Computed values

compound; space group; theory; result
LaRhAuGe2; P4/nmm; DFT (r2SCAN); "unit cell volume 197.8 Å³; number of atoms in the cell 10"
monoclinic SrBeO4H4; Cc; r2SCAN+rVV10; "unit cell volume (Z = 4) 344.4 Å³; volume per atom 8.610 Å³"
hexagonal WMoCo2P4 (tungsten molybdenum cobalt phosphide); P-6m2; DFT (r2SCAN); "unit cell volume 104.5 Å³; number of atoms in the cell 8"
orthorhombic Ti6C (titanium carbide); Cmmm; revTPSS; unit cell volume (14 atoms) 214.4 Å³
tetragonal HfZr3Nb4N4 (hafnium zirconium niobium nitride); I4mm; r2SCAN+SOC; "unit cell volume 344.8 Å³; number of formula units Z 2"
rhombohedral Mg4Zn3O7 (magnesium zinc oxide); R3m; rigid-ion Morse (force field); unit cell volume (hexagonal axes, 42 atoms) 391.4 Å³
monoclinic HfZn2SiO6; P21/c; DFT (r2SCAN); "unit cell volume 193.8 Å³; number of atoms in the cell 20; volume per atom 9.690 Å³"
hexagonal MoN (molybdenum nitride); P63/mmc; PET-OMAD-S (machine-learned potential); "unit cell volume 78.50 Å³; number of atoms in the cell 8; volume per atom 9.813 Å³"